Calculated properties

* ordered Ga0.5Al0.5Sb (space group P-4m2, No. 115), P-4m2 order with 67% unlike pairs: r2SCANh (remark: doubtful: it includes the strain energy of another functional's geometry) relative energy taking the P-4m2 atomic ordering with 22% unlike-species pairs as zero 2.190 meV per atom